When Au$_{5}$AgGa (P4/mmm) is calculated with TM, the theoretical energy band gap is 0.00 eV.